Calculated properties

[r2SCAN meta-GGA] Na4GaAlTa2O10 [Cc]: ρ = 5.32 g/cm³, energy relative to competing phases = 53 meV atom⁻¹, E_coh = 5.70 eV atom⁻¹
[HSE06 hybrid DFT] TaCoGe [Pnma, No. 62]: computed bandgap = 0.00 eV
[r2SCAN meta-GGA] A15 Ta3Au [Pm-3n], +1% uniaxial strain along [001], other dimensions held (remark: without LO-TO splitting): ω_max(Γ) = 224 cm^-1
[HSE06 with spin-orbit coupling] Cs3Ag3As2 [R-3m, No. 166]: computed bandgap = 1.95 eV
[r2SCAN meta-GGA] PdPt2Zn8 [Immm, No. 71]: NN Pt–Zn separation = 2.59 angstrom, NN Pd–Zn separation = 2.60 angstrom, Zn–Zn nearest-neighbor distance = 2.65 angstrom
[r2SCAN meta-GGA] Sr2YAg5S6 [C2/m]: elastic constant C44 = 8.6 GPa, elastic constant C55 = 26.1 GPa, elastic constant C66 = 25.8 GPa, elastic constant C15 = 7.8 GPa, elastic constant C25 = -2.9 GPa, elastic constant C35 = 7.2 GPa
[r2SCAN meta-GGA] Nb2Pd2Pt [Immm, No. 71]: bulk modulus K = 227 GPa
[r²SCAN with HSE06 band edges] BaGeTeO6 [P-6c2, No. 188], F_O: no. of unpaired electrons for defect charge +1 = 0.00, no. of unpaired electrons for defect charge 0 = 1, no. of unpaired electrons for defect charge -1 = 0.00
[r2SCAN meta-GGA] BaSrAuSi3 [Fmmm]: Si–Si nearest-neighbor distance = 2.39 angstrom, NN Au–Si separation = 2.44 angstrom, NN Ba–Si separation = 3.39 angstrom, NN Sr–Au separation = 3.44 angstrom
[r2SCAN meta-GGA] HfZrNbSb [I4/mmm, No. 139]: ρ = 9.630 g/cm³, mean nearest-neighbor separation = 3.013 angstrom, a = 5.165 angstrom, cell parameter along the c axis = 12.53 angstrom, average Hf-site bond length (10 nearest neighbors) = 3.043 angstrom
[r²SCAN+rVV10] C14H16CdN2O6S [C2/c]: hydrostatic pressure coefficient of the energy gap = -26.7 meV/GPa, computed band gap volume deformation potential = 0.55 eV, computed a_V (lowest direct gap) = 0.55 eV, bulk modulus (K) = 20.6 GPa
[r2SCAN meta-GGA] Sr2CaSi2N2 [P21/m, No. 11]: r2SCAN plasma frequency = 2.32 eV, electrical resistivity of a square nanowire 8 nm wide at 300 K (r2SCAN) = 16.7 μΩ-cm, ρ_ph(77 K) from Ziman's formula with r2SCAN = 3.67 μΩ-cm, Drude relaxation time at 300 K (r2SCAN) = 28.0 fs, r2SCAN relative temperature coefficient of the electron-phonon resistivity, d(ln ρ)/dT, at 300 K = 0.414 % per K, maximum-to-minimum directional resistivity ratio = 85.82
[r²SCAN with spin–orbit coupling] InTe (indium monotelluride) [R-3m, No. 166], mobile electrons (remark: The undoped crystal's own electrons and holes change the coefficient by 10 μV/K or more up to 10¹⁸ per cm³ at 600 K and up to 10¹⁹ at 900 K, and the second set's often at heavier doping and lower temperature too. Those values hang on the gap, and on giving electrons and holes the same relaxation time. r2SCAN usually makes a gap too narrow. HSE06 gives these bands a gap of 0.84 eV): maximum PF/τ at 300 K = 7.6 ×10¹⁰ W/(m K² s), maximum PF/τ at 600 K = 22 ×10¹⁰ W/(m K² s), maximum PF/τ at 900 K = 39 ×10¹⁰ W/(m K² s)
[r2SCAN meta-GGA] Sc2CuAu2ZnAl2 [P-4m2]: Sc 3d projected DOS at the Fermi level (states/eV per Sc atom) = 0.36, Cu 3d projected DOS at the Fermi level (states/eV per Cu atom) = 0.044, Au 5d projected DOS at the Fermi level (states/eV per Au atom) = 0.058, Zn 3d projected DOS at the Fermi level (states/eV per Zn atom) = 0.004, Al 3p projected DOS at the Fermi level (states/eV per Al atom) = 0.19
[r²SCAN+rVV10] CsBa2YBr8 [P2/m]: average Cs Bader charge = 0.84 e, average Ba Bader charge = 1.59 e, average Y Bader charge = 2.12 e, average Br Bader charge = -0.77 e
[r2SCAN meta-GGA] Li2SrTa2O7 [Cmcm], at 300 K: Λ_median of heat-carrying phonons = 11 nm, median speed of heat-carrying phonons = 2.8 km/s, thermal-conductivity-weighted median phonon lifetime = 3.9 ps